Simulation summary

1. Ba$_2$Sr$_2$P$_2$O (I4/mmm, no. 139), -1% biaxial strain in the (001) plane: PBEsol lowest zone-center optical phonon frequency (negative if imaginary) 50.98 cm-1
2. YbZrSb (P4/nmm, no. 129), spin-orbit: if heavy: the Boltzmann equation for a metal (on r²SCAN's electron-phonon coupling, with PBEsol's spin-orbit correction) resistivity anisotropy ρ$_{max}$/ρ$_{min}$ 4.02
3. W$_2$Ni$_6$Ru (C2/m, no. 12): r²SCAN unscreened plasma energy of the conduction electrons 3.33 eV, minimum unscreened plasma energy over polarizations 2.98 eV, energy of the lowest plasmon mode 23.88 eV, fraction of incident sunlight absorbed by an opaque specimen 34 %, visible light transmittance of a 10 nm film 11 %, hyperbolic window width 0.00 eV
4. La$_2$NbIr$_4$Ge$_3$ (P-4m2, no. 115): r²SCAN 11 component of the elastic stiffness tensor in Voigt notation 214 GPa, 12 component of the elastic stiffness tensor in Voigt notation 141 GPa, 13 component of the elastic stiffness tensor in Voigt notation 134 GPa, 33 component of the elastic stiffness tensor in Voigt notation 224 GPa, 44 component of the elastic stiffness tensor in Voigt notation 59.0 GPa, 66 component of the elastic stiffness tensor in Voigt notation 68.6 GPa